{"formula": "Nb₇W₅", "sg": "Cmmm", "xc": "PET-OMat-S (machine-learned potential)", "unit cell volume (24 atoms) [Å³]": 415.2}
{"formula": "Ca₂MgRh₃", "sg": "P6₃/mmc", "xc": "r2SCAN+rVV10", "unit cell volume (Z = 2) [Å³]": 219.5}
{"formula": "BaOs₄Si₄", "sg": "I4/m", "xc": "r2SCAN", "unit cell volume [Å³]": 312.3, "number of formula units Z": 2}
{"formula": "CsUNpO₆", "sg": "Imma", "xc": "r2SCAN+U", "unit-cell volume [Å³]": 698.0, "number of formula units Z": 4}
{"formula": "TaPt₂B", "sg": "P1̄", "xc": "r2SCAN", "unit-cell volume (Z = 16) [Å³]": 845.4}
{"formula": "BaCu2Te2", "sg": "Pnma", "xc": "r2SCAN+rVV10", "unit cell volume [Å³]": 506.6, "number of formula units Z": 4}
{"formula": "CaLaSe₂", "sg": "P4/mmm", "xc": "PET-OMAD-S (machine-learned potential)", "unit cell volume [Å³]": 105.6, "number of formula units Z": 1}
{"formula": "Zn₈S₂TeSe₅", "sg": "Pm", "xc": "PBEsol", "volume of the unit cell [Å³]": 356.0, "number of formula units Z": 1}
{"formula": "LiLaTe", "sg": "P6₃/mmc", "xc": "PBE", "conventional cell volume [Å³]": 152.3, "number of formula units Z": 2}
{"formula": "Hf4Zr3GeO16", "sg": "P-4m2", "xc": "HSE06", "unit cell volume (24 atoms) [Å³]": 261.4}
{"formula": "Cu₂ScGaS₄", "sg": "I4̄", "xc": "MS0", "conventional cell volume (Z = 2) [Å³]": 318.0}
{"formula": "FePdP₆", "sg": "C2/m", "xc": "r2SCAN", "volume of the unit cell [Å³]": 494.4, "number of atoms in the cell": 32, "volume per atom [Å³]": 15.45}
{"formula": "BaPbAu2As2", "sg": "P-3m1", "xc": "PBEsol", "unit cell volume (6 atoms) [Å³]": 148.5}
{"formula": "LiMn₃Nb₈O₁₆", "sg": "P3m1", "xc": "r2SCAN", "unit-cell volume [Å³]": 344.4, "number of atoms in the cell": 28, "volume per atom [Å³]": 12.30}
{"formula": "MgSc₂GeN₄", "sg": "I4̄2m", "xc": "HSE06", "unit cell volume (16 atoms) [Å³]": 210.8}
{"formula": "IrCo2Si6", "sg": "P-3m1", "xc": "PBEsol", "unit-cell volume (9 atoms) [Å³]": 120.5}
{"formula": "YMg₂F₇", "sg": "P3̄1m", "xc": "r2SCAN", "volume of the conventional unit cell (10 atoms) [Å³]": 111.5}
{"formula": "CaZn₂", "sg": "Imma", "xc": "revPBE", "cell volume [Å³]": 265.4, "number of formula units Z": 4, "volume per atom [Å³]": 22.12}
{"formula": "HfTiZr₂Co₂Si₄", "sg": "C222", "xc": "HSE06", "unit cell volume [Å³]": 324.8, "number of formula units Z": 2, "volume per atom [Å³]": 16.24}
{"formula": "K₂B₁₂H₁₂", "sg": "Fm3̄", "xc": "r2SCAN+rVV10", "unit cell volume [Å³]": 1129, "number of atoms in the cell": 104}
{"formula": "SnGeC₂", "sg": "Cm", "xc": "PBEsol", "unit-cell volume [Å³]": 331.4, "number of atoms in the cell": 24, "volume per atom [Å³]": 13.81}
{"formula": "Pd₄Au₃Sb₂", "sg": "C2/m", "xc": "r2SCAN", "unit cell volume (18 atoms) [Å³]": 313.2}
{"formula": "SrCuBi", "sg": "P6₃/mmc", "xc": "r2SCAN", "cell volume V (Z = 2) [Å³]": 166.4}
{"formula": "InGa₃O₆", "sg": "Cm", "xc": "r2SCAN", "volume of the conventional unit cell (20 atoms) [Å³]": 233.6, "volume per atom [Å³]": 11.68}
{"formula": "Sc₄B", "sg": "P6̄m2", "xc": "r2SCAN", "volume of the conventional unit cell [Å³]": 806.8, "number of atoms in the cell": 40}
{"formula": "Ca₅(BO₃)₃F", "sg": "Cm", "xc": "r2SCAN", "unit cell volume [Å³]": 451.4, "number of atoms in the cell": 36, "volume per atom [Å³]": 12.54}
{"formula": "Sc₂PdRh", "sg": "P4/mmm", "xc": "rMS-RPBEl", "volume of the unit cell (Z = 1) [Å³]": 70.07, "volume per atom [Å³]": 17.52}
{"formula": "Y₂Pd₄Zn₅", "sg": "Fmmm", "xc": "r2SCAN", "unit cell volume [Å³]": 783.2, "number of formula units Z": 4, "volume per atom [Å³]": 17.80}
{"formula": "Ge₃Sn₄", "sg": "C2/m", "xc": "MACE-MPA-0 (machine-learned potential)", "unit cell volume [Å³]": 361.2, "number of atoms in the cell": 14}
{"formula": "PtNb₂S₆", "sg": "C2/m", "xc": "rev-vdW-DF2", "unit cell volume [Å³]": 344.9, "number of formula units Z": 2}
{"formula": "BaAlSiH", "sg": "P3m1", "xc": "PET-MAD-S 1.6 (machine-learned potential)", "unit-cell volume [Å³]": 84.63, "number of atoms in the cell": 4}
{"formula": "MoP", "sg": "P6₃/mmc", "xc": "PET-OMat-S (machine-learned potential)", "volume of the unit cell [Å³]": 58.10, "number of formula units Z": 2}